DFT results

[DFT-r2SCAN] Sr10Si10O (space group Immm): volume-specific absorption cross-section σ_abs/V of a small sphere in H₂O (400–700 nm) = 11 μm²/μm³, volume-specific absorption cross-section σ_abs/V of a small sphere in H₂O (700–1350 nm) = 5.9 μm²/μm³
[DFT-r2SCAN] Mg3RuRh2In3 (space group P-62m): volume-specific absorption cross-section σ_abs/V of a small sphere in H₂O (400–700 nm) = 19 μm²/μm³, volume-specific absorption cross-section σ_abs/V of a small sphere in H₂O (700–1350 nm) = 5.8 μm²/μm³
[DFT-r2SCAN] Ca2Ag4Zn3Ga (space group P-4m2): volume-specific absorption cross-section σ_abs/V of a small sphere in H₂O (400–700 nm) = 25 μm²/μm³, volume-specific absorption cross-section σ_abs/V of a small sphere in H₂O (700–1350 nm) = 2.3 μm²/μm³
[r2SCAN+rVV10] Ta2NiSe4S2 (space group C2/m): volume-specific absorption cross-section σ_abs/V of a small sphere in H₂O (400–700 nm) = 10 μm²/μm³, volume-specific absorption cross-section σ_abs/V of a small sphere in H₂O (700–1350 nm) = 5.3 μm²/μm³
[DFT-r2SCAN] Y3ReB7 (space group Cmcm): volume-specific absorption cross-section σ_abs/V of a small sphere in H₂O (400–700 nm) = 12 μm²/μm³, volume-specific absorption cross-section σ_abs/V of a small sphere in H₂O (700–1350 nm) = 5.8 μm²/μm³
[DFT-r2SCAN] La2PdAu3Ge4 (space group P-4m2): volume-specific absorption cross-section σ_abs/V of a small sphere in H₂O (400–700 nm) = 17 μm²/μm³, volume-specific absorption cross-section σ_abs/V of a small sphere in H₂O (700–1350 nm) = 6.8 μm²/μm³
[r2SCAN+rVV10] KTlAsSe3 (space group Pmmn): volume-specific absorption cross-section σ_abs/V of a small sphere in H₂O (400–700 nm) = 6.9 μm²/μm³, volume-specific absorption cross-section σ_abs/V of a small sphere in H₂O (700–1350 nm) = 11 μm²/μm³
[DFT-r2SCAN] IrAl3 (space group Cmcm): volume-specific absorption cross-section σ_abs/V of a small sphere in H₂O (400–700 nm) = 9.6 μm²/μm³, volume-specific absorption cross-section σ_abs/V of a small sphere in H₂O (700–1350 nm) = 3.9 μm²/μm³